Simulation summary

Crystal; Space group; System; Theory; Remark; Mean Ga–O bond distance in the given structure [Å]; Mean Ag–O bond distance in the given structure [Å]
(GaₓAg₁₋ₓ)₂O₃ (x = 0.625); C2/m; randomly mixed alloy; DFT-r2SCAN; The cell didn't keep the structure that is given, since its atoms lie 0.31 Å (rms) from their sites and it was strained by 4%, so its values are those of a distorted form; 1.97; 2.16